DFT results

C17H15NS (P21) | r2SCAN+rVV10 | electron effective mass along a direction 24° from [101] 8.9 m₀ | electron effective mass along b 16 m₀ | electron effective mass along a direction 9° from [10−1] 26 m₀
Fe6Ga2C (P4/mmm) | r2SCAN meta-GGA | unscreened Drude plasma frequency ħω_p 2.72 eV | smallest principal Drude plasma energy ħω_p 1.79 eV | lowest plasmon energy 17.90 eV | opaque-surface solar absorptance α_sol 46 % | daylight transmittance of a 10 nm film 25 % | width of the photon-energy range with hyperbolic dispersion 0.00 eV
Y3Au4Ga2 (C2/m), (110) surface, 8.2 Å film | optB88-vdW | WF 3.81 eV
NiAlGe (F-43m) | AM05 | lowest ω_opt(Γ) (< 0 if imaginary) 213.5 cm⁻¹
Ga3AlO6 (R-3), interstitial Ga, in the growth that favours it most | r2SCAN with HSE06 band edges (remark: further charges may be stable) | E_f(q = +1, EF = E_VBM) 2.72 eV
ZrS2Br2 (P-1) | r2SCAN+rVV10 shifted to the HSE06 gap | theoretical absorption onset relative to the band gap 0.09 eV | direct absorption onset at α = 10 μm⁻¹ 3.70 eV | absorption coefficient at 589 nm from direct transitions 0.00 per μm | ideal solar cell efficiency η (thickness L = 0.5 μm, direct absorption) 13.7 %
(H3O)ReO4 (P-1) | r2SCAN+rVV10 | energy above the hull (EAH) 0.0 meV atom⁻¹ | cohesive energy 4.63 eV atom⁻¹ | ρ_calc 4.47 g/cm3 | formation energy with SOC -1.373 eV atom⁻¹
Rb3La2ScTe6 (C2/m) | r2SCAN+rVV10 | 4p orbital population per Rb atom (occupied states) 6.0 | mean energy of the filled rubidium 4p states measured from the valence band edge -11.00 eV | 5d orbital population per La atom (occupied states) 1.8 | 4f orbital population per La atom (occupied states) 0.2 | mean energy of the filled lanthanum 4f states measured from the valence band edge -0.82 eV | 3d orbital population per Sc atom (occupied states) 1.6